DFT results

Na2 S4 Sc1 Y1 (P2/m) | r²SCAN | mean interatomic distance between sulfur and its 6 nearest neighbouring atoms: 2.782 angstrom